| Formula | Symmetry | Functional | Remark | Result |
|---|---|---|---|---|
| Ba2MgBi3 | Pnma, no. 62 | r²SCAN+rVV10 | - | Mg–Bi nearest-neighbor distance 2.97 angstrom; NN Bi–Bi separation 2.99 angstrom; Ba–Bi nearest-neighbor distance 3.55 angstrom |
| NaZnAs | P4/nmm | r²SCAN + spin-orbit coupling | The undoped crystal's own electrons and holes change the coefficient by 10 μV/K or more up to 10¹⁸ per cm³ at 900 K, and the second set's often at heavier doping and lower temperature too. Those values hang on the gap, and on giving electrons and holes the same relaxation time. r2SCAN usually makes a gap too narrow | a-axis electrical conductivity per relaxation time σ/τ of the undoped material at 600 K 0.0025 ×10¹⁸ per Ω m s; a-axis electrical conductivity per relaxation time σ/τ of the undoped material at 900 K 0.083 ×10¹⁸ per Ω m s; c-axis electrical conductivity per relaxation time σ/τ of the undoped material at 600 K 0.00016 ×10¹⁸ per Ω m s; c-axis electrical conductivity per relaxation time σ/τ of the undoped material at 900 K 0.0056 ×10¹⁸ per Ω m s |
| K2PdVSe4 | Fddd | r²SCAN+rVV10 | - | volume 26.7 A^3/atom |
| Ge5Si3 | Cm, no. 8 | Tersoff (force field) | - | lowest optical-branch frequency at the BZ center (negative for an imaginary mode) 120.2 1/cm |